Q: What does r2SCAN give for SnBi₂PbBa₄O₁₂ (space group #83)?
A: The cell volume V (20 atoms) is 314.8 Å³ and the volume per atom is 15.74 Å³.

Q: What does GFN1-xTB (tight binding) give for 2H-SiGe?
A: The cell volume V is 92.64 Å³ and the number of formula units Z is 2.

Q: What does r2SCAN give for SnAlBaH (space group #156)?
A: The cell volume V is 98.23 Å³ and the number of atoms in the cell is 4.

Q: What does MACE-MPA-0 (machine-learned potential) give for CoNb₂Si₂ (space group #71)?
A: The cell volume V (10 atoms) is 142.0 Å³.

Q: What does TM give for A15 V3Ge (space group Pm-3n)?
A: The cell volume V (8 atoms) is 105.5 Å³.

Q: What does rigid-ion Morse (force field) give for SiO2 (space group I-4) (remark: doubtful)?
A: The cell volume V (24 atoms) is 383.9 Å³.

Task: estimate the PET-OMat-S (machine-learned potential) result for CaCl2-type vanadium dioxide (remark: doubtful: it relaxed to a cell whose proportions differ from the given one's by over 8%).
Answer: cell volume V 61.81 Å³, number of formula units Z 2 and volume per atom 10.30 Å³

Q: What does PBEsol give for Cd₇Se₄Te₃ (space group #160)?
A: The cell volume V (hexagonal axes) is 1019 Å³ and the number of atoms in the cell is 42.

Task: estimate the r2SCAN result for Pb₄GeSTe₄ (space group #107).
Answer: cell volume V (20 atoms) 657.4 Å³ and volume per atom 32.87 Å³

Q: What does r2SCAN give for PdLi (space group #187)?
A: The cell volume V is 27.44 Å³ and the number of formula units Z is 1.

Task: estimate the HSE06 result for tricopper silicide (space group #123).
Answer: cell volume V (4 atoms) 49.26 Å³ and volume per atom 12.32 Å³

Q: What does EAM (force field) give for Pt₆Co₅Mo (space group #71)?
A: The cell volume V (Z = 2) is 319.4 Å³ and the volume per atom is 13.31 Å³.

Q: What does r2SCAN give for SnAl₃Pt₄La₂ (space group #115)?
A: The cell volume V is 202.7 Å³ and the number of atoms in the cell is 10.

Q: What does PBEsol give for Al₄In₂Ag₅LiSe₁₂ (space group #82)?
A: The cell volume V is 1195 Å³ and the number of formula units Z is 2.

Q: What does LDA give for wurtzite aluminum phosphide (space group #186)?
A: The cell volume V is 80.37 Å³ and the number of atoms in the cell is 4.

Task: estimate the PBE result for HfSi₅C₃Ge₃ (space group #156).
Answer: cell volume V 184.1 Å³ and number of atoms in the cell 12

Q: What does r2SCAN give for pyrochlore yttrium hafnate?
A: The cell volume V (88 atoms) is 1137 Å³.

Q: What does LDA give for BiSn₂AsSe₂S₃ (space group #8)?
A: The cell volume V (18 atoms) is 442.5 Å³.

Q: What does PBEsol give for Nb₂NO (space group #166)?
A: The cell volume V (hexagonal axes, 12 atoms) is 131.2 Å³.

Task: estimate the r2SCAN result for AlYCO (space group #166).
Answer: cell volume V (hexagonal axes, Z = 6) 320.6 Å³

Q: What does r2SCAN+U+rVV10 give for Mn₂NaRb₃Br₈ (space group #164)?
A: The cell volume V is 487.8 Å³, the number of atoms in the cell is 14 and the volume per atom is 34.84 Å³.

Task: estimate the r2SCAN+D3(BJ) result for As₃SbSe₂Te₄ (space group #8) (remark: doubtful: the cell's symmetry or starting geometry may have kept it from a lower structure).
Answer: cell volume V (20 atoms) 547.1 Å³

Q: What does PBEsol+D3(BJ) give for InNaH₄ (space group #166)?
A: The cell volume V (hexagonal axes) is 190.8 Å³ and the number of formula units Z is 3.

Task: estimate the r2SCAN result for Nd₁₀OSe₁₄ (space group #142).
Answer: cell volume V 5144 Å³, number of formula units Z 8 and volume per atom 25.72 Å³